Simulation summary

Li<sub>4</sub>O<sub>5</sub>W [P-1], substitutional S on the O site, most favourable growth environment for this defect, position 2i, (x, y, z) = (0.17, 0.81, 0.57); r2SCAN with HSE06 band edges (remark: further charges may be stable); E<sub>form</sub> at the VBM (q = +4) -6.44 eV; E<sub>form</sub> at the VBM (q = +2) -1.63 eV; E<sub>form</sub> at the VBM (q = 0) 1.90 eV
Ca<sub>4</sub>O<sub>9</sub>Ta<sub>2</sub> [P2<sub>1</sub>/c], substitutional Tm on the Ca site, 2d (0.5, 0, 0.5), growth limit minimizing the defect's ΔH<sub>f</sub>; r2SCAN with HSE06 band edges (remark: further charges may be stable); E<sub>form</sub> at the VBM (q = +1) -4.42 eV; E<sub>form</sub> at the VBM (q = 0) 0.63 eV